First-principles data

| compound | symmetry | functional | DOS at the Fermi level [per eV per atom] |
|---|---|---|---|
| Au6Al2Ge | C2/m | DFT-r2SCAN | 0.28 |
| La4RuTe3 | P2/c | r2SCAN+rVV10 | 0.27 |
| Li4RhPdTl2 | P-4m2 | DFT-r2SCAN | 0.39 |
| LaHfPd4Al2 | P-6m2 | DFT-r2SCAN | 0.68 |